Computed values

Within r2SCAN+rVV10 with HSE06 band edges, orthorhombic CuTe(001) deposited on orthorhombic GeS(100) (remark: this method failed a lab check: a barrier's change between two metals on one substrate) is found to have an n-type barrier height of 1.26 eV and a p-type barrier height of 0.43 eV.
CoAl/GaSb(001) was studied in r2SCAN with HSE06 band edges (remark: this method failed a lab check: a barrier's change between two contacts on one III–V crystal; this method failed a lab check: a barrier's change between two nitrides or other such compounds on Si or Ge), where its n-type barrier height equals 0.342 eV and its p-type barrier height equals 0.196 eV.
Within r2SCAN+rVV10 with HSE06 band edges, tetragonal Sn(100) deposited on orthorhombic Zn2SnO4(001) [spinel (100)] (remark: this method failed a lab check: a barrier's change between two metals on one substrate) is found to have an n-type barrier height of 0.08 eV and a p-type barrier height of 2.73 eV.
Within DFT (r2SCAN), TiSi(101)/Si(001) interface with W substituted for Ti (1.69×10¹⁴ per cm²) (remark: an idealized interface; this method failed its lab check) is found to have a Φ_Bn of 0.36 eV and a Φ_Bp of 0.42 eV.